Computed values

Task: estimate the SevenNet-0 (machine-learned potential) result for GdKO$_2$ [R-3m].
Answer: volume per atom 20 Å³ per atom

Task: estimate the LDA result for TaPd [P4/mmm].
Answer: volume per atom 15 Å³ per atom

Q: What does PBEsol give for LiBa2AgSb2 [P-6m2]?
A: The volume per atom is 31 Å³ per atom.

Q: What does r2SCAN give for Ta$_4$FeGe [P4/nbm]?
A: The volume per atom is 16 Å³ per atom.

Task: estimate the r2SCAN result for PdRhO$_4$ [P2$_1$/c].
Answer: volume per atom 10 Å³ per atom

Q: What does r²SCAN+D3(BJ) give for SnSSe [P3m1]?
A: The volume per atom is 25 Å³ per atom.

Q: What does r2SCAN give for Mg3Zn2CdSe3Te3 [Cm]?
A: The volume per atom is 29 Å³ per atom.

Task: estimate the r2SCAN result for NaLaP$_4$O$_{12}$ [P2$_1$/c].
Answer: volume per atom 13 Å³ per atom

Task: estimate the r²SCAN+U result for BaCo$_2$(P$_2$O$_7$)$_2$ [P-1].
Answer: volume per atom 13 Å³ per atom

Task: estimate the PBEsol result for Ta$_3$NbO$_8$F$_4$ [Pmm2].
Answer: volume per atom 15 Å³ per atom

Task: estimate the r²SCAN+rVV10 result for Ti$_2$SbSe$_2$ [R-3m].
Answer: volume per atom 22 Å³ per atom

Task: estimate the r²SCAN+rVV10 result for NaMg$_4$Bi$_3$ [R-3m].
Answer: volume per atom 29 Å³ per atom